Computed values

When Y2Bi2O7 (Cm) is calculated with r²SCAN, the formation energy is -2.32 eV/atom.